Computed values

compound & space group & case & method & remark & result \\
\hline
Br6Fr2LaNa & Fm-3m, no. 225 & - & r2SCAN+rVV10 & - & mean Bader charge on francium atoms 0.88 e; mean Bader charge on sodium atoms 0.87 e; mean Bader charge on lanthanum atoms 1.99 e; mean Bader charge on bromine atoms -0.77 e \\
cubic ThSe(100)/cubic Cu(111) & - & - & r2SCAN+rVV10 & - & work of separation per unit area 1.98 J m-2; shortest interatomic distance across the interface 2.66 Å; V_CPD -2.36 eV \\
rhombohedral LaOF & R-3m & interstitial La, in the growth that favours it most & r2SCAN with HSE06 band edges & further charges may be stable & charge-state +3 formation energy (E_F at the VB maximum) -8.11 eV \\
HgPbTe3Zn & I4mm, no. 107 & under 4 GPa & HSE06 & - & calculated band gap 0.00 eV \\